chalcostibite-type CuSbSe2 by r2SCAN+rVV10 shifted to the HSE06 gap => refractive index n along [100] at λ = 589 nm 4.76, refractive index along the b axis at 589 nm 5.61, real part of the refractive index for E ∥ c at 589 nm 5.28
Ca6Si5N2 [No. 59] by DFT (r2SCAN) => DOS at EF 0.12 per eV per atom